Crystal; Symmetry; Method; m_e*[010] [m₀]; Electron effective mass along a direction 5° from [100] [m₀]; m_e* at 5° from the ab-plane normal [m₀]
Ba1 S4 Si1 Sn1; P21/m, #11; r²SCAN+rVV10; 0.43; 0.47; 0.60